| crystal | space group | system | experiment | functional | remark | result |
|---|---|---|---|---|---|---|
| orthorhombic Ra2Ba2O(O2)3 | #51 | - | - | HSE06 | - | computed band gap 3.98 eV |
| tetragonal SiSe2 | #122 | silicon self-interstitial | - | r2SCAN+rVV10 with HSE06 band edges | - | unpaired electrons (charge +2) 0.00; unpaired electrons (charge 0) 0.00; unpaired electrons (charge -1) 1; unpaired electrons (charge -2) 0.00 |
| AgInSe0.75Te1.25 | #122 | random-alloy phase | - | r2SCAN+rVV10 | - | energy of formation -0.38 eV per atom |
| Fr2VBr6 | I4/mmm | - | - | r2SCAN+U+rVV10 | - | energy above hull 5 meV/atom; density 5.28 g/cm³; formation energy with spin-orbit coupling -1.420 eV/atom |
| monoclinic Ga3Al2As4Sb | #8 | - | - | r2SCAN | - | density 4.742 g/cm³; mean distance to the nearest neighbour 2.473 Å; lattice constant a 13.53 Å; lattice constant b 4.081 Å; lattice constant c 9.985 Å; β of the conventional cell 119.6 ° |
| monoclinic CaAgAl4 | #12 | - | - | r2SCAN | - | field gradient Vzz (Ca) -1.12 ×10²¹ V/m²; field gradient's asymmetry (Ca) 0.40; quadrupole coupling size (Ca) 1.11 MHz; highest NQR line (Ca) 0.233 MHz; field gradient Vzz (Ag) -3.43 ×10²¹ V/m²; field gradient's asymmetry (Ag) 0.14 |
| tetragonal Ag4PdF5 | #87 | - | - | r2SCAN | - | electrons per atom (filled shells, Ag 4d) 9.9; band centre from the Fermi level (filled shells, Ag 4d) -2.73 eV; electrons per atom (filled shells, Pd 4d) 8.3; band centre from the Fermi level (filled shells, Pd 4d) -2.16 eV; electrons per atom (filled shells, F 2p) 5.7; band centre from the Fermi level (filled shells, F 2p) -4.58 eV |
| orthorhombic MnV2O5 | #63 | - | - | HSE06 | - | computed band gap 1.73 eV |
| trigonal BaMgPt2Ga2 | #164 | - | - | r2SCAN | - | quadrupole coupling size (Mg) 5.03 MHz; highest NQR line (Mg) 1.51 MHz; field gradient Vzz (Ga) 7.01 ×10²¹ V/m²; field gradient's asymmetry (Ga) 0.00; quadrupole coupling size (Ga) 29.0 MHz; highest NQR line (Ga) 14.5 MHz |
| orthorhombic Si2Te | #63 | at 300 K | - | r2SCAN+rVV10 | - | frequency below which heat is carried (50%) 73 cm-1; frequency below which heat is carried (90%) 194 cm-1 |
| orthorhombic Ba2SnGe3 | #69 | Sn-119 Moessbauer spectrometry | - | r2SCAN | - | isomer shift against CaSnO3 or SnO2 (Sn) 2.32 mm/s; quadrupole splitting (Sn) 1.57 mm/s; field gradient Vzz (Sn) -18.3 ×10²¹ V/m²; field gradient's asymmetry (Sn) 0.43 |
| beta-CsPbBr3 | - | positive charge carriers (holes) | - | r2SCAN with spin–orbit coupling | - | Seebeck coefficient at 300 K (doping 1e+18 per cm³) 291 μV/K; Seebeck coefficient at 300 K (doping 1e+19 per cm³) 121 μV/K; Seebeck coefficient at 300 K (doping 1e+20 per cm³) 37 μV/K |
| zinc-blende GaN | #216 | +2.25% uniaxial strain along [111], other dimensions held | unstrained GaN (zincblende, F-43m): band gap = 3.23 eV (direct, modulated photoreflectance) | WC | - | computed band gap 1.46 eV |
| Cs2NaPO4 | P21/m | - | - | HSE06 | - | computed band gap 6.22 eV |
| W2Te3Se | Pm | - | - | r2SCAN+rVV10 | - | exfoliation energy 19.1 meV/Å²; exfoliation energy 68 meV/atom; exfoliation energy from a better stacking 20.2 meV/Å²; layer states at Fermi level 0.18 per eV per atom; layer band overlap 0.12 eV |
| PdCu6Zn | P4/mmm | - | - | HSE06 | - | computed band gap 0.00 eV |
| rhombohedral ScTaC2 | #166 | - | - | r2SCAN | - | computed band gap with spin-orbit coupling 0.00 eV |
| tetragonal Ti5Cu3 | #115 | - | - | r2SCAN | - | density 6.078 g/cm³; mean distance to the nearest neighbour 2.505 Å; lattice constant a 4.824 Å; lattice constant c 5.048 Å; mean distance from the Cu site to its first shell of neighbours 2.772 Å |
| RbCs2As | Fm-3m | - | - | AM05 | - | lowest optical phonon at the zone centre (negative if imaginary) 37.93 cm⁻¹; birefringence (extraordinary less ordinary index) 0.000 |
| trigonal CaMg2Sb2 | #164 | - | - | r2SCAN+rVV10 | - | bulk modulus 45 GPa |
| 1L-α-In2Se3 (tetrahedral In down) on a NbC(100) electrode | - | - | - | r2SCAN+rVV10 | - | unrelaxed work of separation 0.494 J/m²; spacing 3.12 Å; work function of the contact 3.650 eV; change of vacuum level on adding the sheet 1.685 eV |
| hexagonal Hf3Cu4Ga2 | #189 | - | - | r2SCAN | - | energy of formation -0.36 eV per atom |
| HgGaTeI | - | germanium replacing gallium in a sheet, 1 in 9 | - | r2SCAN+rVV10 | doubtful: the moment doesn't fit the electron count, so bands are partly filled on this k-mesh | net spin moment of the cell 0.500 μB; largest spin moment on one atom 0.059 μB |
| monoclinic CoNi2 | #12 | - | - | r2SCAN | - | electrons per atom (filled shells, Co 3d) 7.7; band centre from the Fermi level (filled shells, Co 3d) -3.07 eV; electrons per atom (filled shells, Ni 3d) 8.8; band centre from the Fermi level (filled shells, Ni 3d) -2.29 eV |
| orthorhombic Mg3PtAg | #63 | - | - | r2SCAN | - | volume 17.6 Å³ per atom |
| tetragonal CoRuNi2Cu8 | #139 | - | - | r2SCAN | - | density of states within about 0.4 eV of the Fermi level 0.696 states/eV per atom; spin polarisation near the Fermi level -11.54 %; shear modulus (Hill average) 58.30 GPa; Young's modulus (Hill average) 158.2 GPa; elastic constant C11 211.0 GPa; elastic constant C12 176.7 GPa |
| tetragonal SmAg2Si2 | #139 | (001)-oriented surface, top layer a half-occupied layer of Ag, then Si | - | r2SCAN | - | outer atoms move out from slab middle (Ag) -0.43 Å |
| rhombohedral MgGa2Se4 | #166 | - | - | r2SCAN+rVV10 | - | energy above hull 11 meV/atom; cohesive energy 3.58 eV/atom; density 4.74 g/cm³ |
| orthorhombic GaSbS3 | #62 | - | - | HSE06 | - | computed band gap 2.16 eV |
| orthorhombic BaLaAgSe2S | #63 | at 300 K | - | r2SCAN+rVV10 | - | lattice thermal conductivity (a) 2.7 W/(m K); lattice thermal conductivity (b) 1.4 W/(m K); lattice thermal conductivity (c) 1.9 W/(m K) |
| monoclinic Sc2FeSi2 | #12 | - | - | r2SCAN+SOC | - | density of states within about 0.4 eV of the Fermi level 0.600 states/eV per atom |
| SrNi2(PO4)2·2H2O | C2/m | (20-1) surface, ending in half a plane of SrNi2 over 2 O | - | r2SCAN+U | - | empty surface states below conduction bottom 1.21 eV; tensile surface stress averaged over directions -0.1 N/m |